Computed values

CuGe₂HfO₅ (space group No. 156)
functional: rVV10
unit cell volume: 134.6 Å³
number of atoms in the cell: 9
volume per atom: 14.95 Å³

ZrNH (space group No. 93)
functional: DFT-PBEsol
conventional cell volume: 129.9 Å³
number of formula units Z: 4

Fe₅CoRh₂ (space group No. 139)
functional: DFT-r2SCAN
cell volume V (16 atoms): 199.7 Å³

TiMoAl (space group No. 194)
functional: DFT-HSE06
unit-cell volume (Z = 2): 92.35 Å³

Li8Cu2O5 (space group I4/m)
functional: DFT-r2SCAN
conventional cell volume (Z = 2): 267.3 Å³

3C-SiC
functional: DFT-PBE
cell volume V (Z = 4): 84.40 Å³

NbRhSb (space group No. 216)
functional: r²SCAN-L
unit cell volume: 240.1 Å³
number of atoms in the cell: 12

Cs₂AgInCl₆ double perovskite (space group No. 225)
functional: BLYP
cell volume (Z = 4): 1298 Å³